{"formula": "orthorhombic germanium difluoride (GeF2)", "sg": "Pnma", "xc": "r2SCAN+D4", "volume of the conventional unit cell (Z = 4) [Å³]": 189.2}
{"formula": "monoclinic Sr2Cu2O3", "sg": "C2/m", "xc": "MACE-MPA-0+D3(BJ) (machine-learned potential)", "unit cell volume [Å³]": 253.2, "number of formula units Z": 2}
{"formula": "triclinic Ni16Pt16Ge6Si24BAs", "sg": "P1", "xc": "r2SCAN", "cell volume V (64 atoms) [Å³]": 880.0, "volume per atom [Å³]": 13.75}
{"formula": "hexagonal indium(III) phosphide (InP)", "sg": "P6_3/mmc", "xc": "GFN1-xTB (tight binding)", "unit cell volume [Å³]": 82.35, "number of formula units Z": 2, "volume per atom [Å³]": 20.59}
{"formula": "monoclinic Pb8Se3Te4S", "sg": "Pm", "xc": "PBEsol", "unit cell volume [Å³]": 491.2, "number of formula units Z": 1, "volume per atom [Å³]": 30.70}
{"formula": "corundum-type indium(III) oxide", "xc": "PBE", "unit-cell volume (hexagonal axes, 30 atoms) [Å³]": 394.8}
{"formula": "BaNiF6", "sg": "R-3", "xc": "CHGNet 0.3.0+D3(BJ) (machine-learned potential)", "cell volume (hexagonal axes, 24 atoms) [Å³]": 340.5}
{"formula": "tetragonal RbCr2Cl5", "sg": "P4/mmm", "xc": "PBE", "volume of the conventional unit cell [Å³]": 543.7, "number of formula units Z": 2, "volume per atom [Å³]": 33.98}